First-principles data

Calculations on Cr5Ge3 in I4/mcm with optB88-vdW yield a V/N of 12.9 Å³/atom.
Calculations on SnCoLi₂O₄ in P2/m with HSE06 yield a V/N of 9.9 Å³/atom.
Calculations on InAgSiSe₄ in I-4 with HSE06 yield a V/N of 26.3 Å³/atom.
Calculations on DyYO2S in P3m1 with r2SCAN yield a V/N of 16.4 Å³/atom.